r2SCAN meta-GGA predicts that C on Al's site in amorphous LaAlO3 (mean over sites, Fermi level at the valence band's top, against graphite and fcc Al) (remark: the same calculation in HSE06 failed its lab check; a learned potential made the glass) has a formation energy E^f[X^q] at q = +1 of 3.45 eV, a formation energy E^f[X^q] at q = 0 of 7.15 eV and a formation energy E^f[X^q] at q = -1 of 9.68 eV.
r2SCAN meta-GGA predicts that N on O's site in amorphous HfSiO4 (mean over sites, Fermi level at the valence band's top, against N2 molecules and O2 molecules) (remark: the same calculation in HSE06 failed its lab check; a learned potential made the glass) has a formation energy E^f[X^q] at q = +1 of 4.50 eV, a formation energy E^f[X^q] at q = 0 of 5.27 eV and a formation energy E^f[X^q] at q = -1 of 6.79 eV.
r2SCAN meta-GGA predicts that a Na interstitial in a-SiN (atomic ratio Si:N = 42.9:57.1) (mean over sites, Fermi level at the valence band's top, against bcc Na) (remark: the same calculation in HSE06 failed its lab check in oxides; a learned potential made the glass) has a formation energy E^f[X^q] at q = +1 of -1.60 eV and a formation energy E^f[X^q] at q = 0 of 0.51 eV.
r2SCAN meta-GGA gives an In-on-Ta substitution in a-Ta–O (28.6 at.% Ta and 71.4 at.% O) (mean over sites, Fermi level at the valence band's top, against tetragonal In and bcc Ta) (remark: the same calculation in HSE06 failed its lab check; a learned potential made the glass) a formation energy E^f[X^q] at q = 0 of 7.26 eV, a formation energy E^f[X^q] at q = -1 of 8.70 eV, a formation energy E^f[X^q] at q = -2 of 9.41 eV, a formation energy E^f[X^q] at q = -3 of 13.31 eV and a formation energy E^f[X^q] at q = -4 of 16.54 eV.
r2SCAN meta-GGA predicts that a C-on-O substitution in a-In–O (40 at.% In and 60 at.% O) (mean over sites, Fermi level at the valence band's top, against graphite and O2 molecules) (remark: the same calculation in HSE06 failed its lab check; a learned potential made the glass; only 2 of 6 sites gave a value) has a formation energy E^f[X^q] at q = +2 of 1.98 eV.
HSE06 hybrid DFT predicts that a Cl-on-O substitution in a-Al–Hf–O (25 at.% Al, 12.5 at.% Hf and 62.5 at.% O) (mean over sites, Fermi level at the valence band's top, against Cl2 molecules and O2 molecules) (remark: this method failed its lab check; a learned potential made the glass) has a formation energy E^f[X^q] at q = +1 of 0.42 eV.
r2SCAN meta-GGA gives a Ga-on-Al substitution in a-Al–N–O (42.9 at.% Al, 14.3 at.% N and 42.9 at.% O) (mean over sites, Fermi level at the valence band's top, against α-Ga and fcc Al) (remark: the same calculation in HSE06 failed its lab check in oxides; a learned potential made the glass) a formation energy E^f[X^q] at q = +1 of 2.41 eV, a formation energy E^f[X^q] at q = 0 of 2.78 eV, a formation energy E^f[X^q] at q = -1 of 6.87 eV and a formation energy E^f[X^q] at q = -2 of 9.33 eV.
r2SCAN meta-GGA gives an Y-on-Ge substitution in a-Ge–O (33.3 at.% Ge and 66.7 at.% O) (mean over sites, Fermi level at the valence band's top, against hcp Y and Ge) (remark: the same calculation in HSE06 failed its lab check; a learned potential made the glass) a formation energy E^f[X^q] at q = 0 of -2.30 eV and a formation energy E^f[X^q] at q = -1 of -1.01 eV.
HSE06 hybrid DFT gives H on O's site in amorphous TiO2 (mean over sites, Fermi level at the valence band's top, against H2 molecules and O2 molecules) (remark: this method failed its lab check; a learned potential made the glass; the carrier often lies away from the defect) a formation energy E^f[X^q] at q = -1 of 7.56 eV.
HSE06 hybrid DFT predicts that a Schottky pair in KF (rock-salt) has a formation energy for well-separated, fully charged defects of 2.29 eV.
r2SCAN meta-GGA gives V on Te's site in amorphous TeO2 (mean over sites, Fermi level at the valence band's top, against bcc V and trigonal Te) (remark: the same calculation in HSE06 failed its lab check; a learned potential made the glass) a formation energy E^f[X^q] at q = +1 of -6.03 eV, a formation energy E^f[X^q] at q = 0 of -4.33 eV, a formation energy E^f[X^q] at q = -1 of -2.33 eV and a formation energy E^f[X^q] at q = -2 of 0.07 eV.
r2SCAN meta-GGA gives Ge on Si's site in amorphous Hf2Si2O5N2 (mean over sites, Fermi level at the valence band's top, against Ge and Si) (remark: the same calculation in HSE06 failed its lab check in oxides; a learned potential made the glass) a formation energy E^f[X^q] at q = +1 of 3.10 eV, a formation energy E^f[X^q] at q = 0 of 3.15 eV, a formation energy E^f[X^q] at q = -1 of 6.14 eV and a formation energy E^f[X^q] at q = -2 of 8.09 eV.
r2SCAN meta-GGA gives Re on Al's site in amorphous Al2O3 (mean over sites, Fermi level at the valence band's top, against hcp Re and fcc Al) (remark: the same calculation in HSE06 failed its lab check; a learned potential made the glass) a formation energy E^f[X^q] at q = +3 of 3.80 eV, a formation energy E^f[X^q] at q = +2 of 3.90 eV, a formation energy E^f[X^q] at q = +1 of 5.05 eV, a formation energy E^f[X^q] at q = 0 of 7.79 eV and a formation energy E^f[X^q] at q = -1 of 11.32 eV.
r2SCAN meta-GGA gives As on Zr's site in amorphous ZrO2 (mean over sites, Fermi level at the valence band's top, against black As and ω-Zr) (remark: the same calculation in HSE06 failed its lab check; a learned potential made the glass) a formation energy E^f[X^q] at q = +1 of 6.11 eV, a formation energy E^f[X^q] at q = 0 of 8.61 eV and a formation energy E^f[X^q] at q = -1 of 9.90 eV.